DFT results

* orthorhombic samarium fluoride: DFT-r2SCAN G-modulus 56.5 GPa, Young's modulus 148 GPa, Poisson's ratio 0.31, theoretical density 6.74 g cm⁻³, bulk modulus B 125 GPa, elastic anisotropy (universal index) 0.30 [experimental value: density 6.64 g/cm³ (YF3 type, phase obtained by shock compression)]
* Yb(OH)$_2$Cl in P2$_1$/m, no. 11: r2SCAN+rVV10 G-modulus 34.2 GPa, Young's modulus 86.9 GPa, Poisson's ratio 0.27, theoretical density 5.94 g cm⁻³, bulk modulus B 58.6 GPa, elastic anisotropy (universal index) 1.9
* indium beta-alumina (InAl$_{11}$O$_{17}$): DFT-r2SCAN G-modulus 84.5 GPa, Young's modulus 217 GPa, Poisson's ratio 0.29, theoretical density 3.66 g cm⁻³, bulk modulus B 169 GPa, elastic anisotropy (universal index) 0.73
* TlBrF in P4/mbm, no. 127: DFT-r2SCAN G-modulus 12 GPa, Young's modulus 31 GPa
* Zn5Ga in Amm2: DFT-r2SCAN G-modulus 19.2 GPa, Young's modulus 52.7 GPa, Poisson's ratio 0.37, theoretical density 7.22 g cm⁻³, bulk modulus B 57.2 GPa, elastic anisotropy (universal index) 2.6
* Hf3Cu2Al7 in R-3m: DFT-r2SCAN G-modulus 91.7 GPa, Young's modulus 223 GPa, Poisson's ratio 0.21, theoretical density 7.34 g cm⁻³, bulk modulus B 130 GPa, elastic anisotropy (universal index) 0.01
* C$_{14}$H$_{12}$N$_2$O$_2$ in Pc, no. 7: r2SCAN+rVV10 G-modulus 4.1 GPa, Young's modulus 11.1 GPa, Poisson's ratio 0.34, theoretical density 1.42 g cm⁻³, bulk modulus B 10.8 GPa, elastic anisotropy (universal index) 9.0
* Sr$_6$GeO$_8$ in Fm-3m, no. 225: DFT-r2SCAN G-modulus 58.5 GPa, Young's modulus 146 GPa, Poisson's ratio 0.25, theoretical density 4.80 g cm⁻³, bulk modulus B 97.4 GPa, elastic anisotropy (universal index) 0.04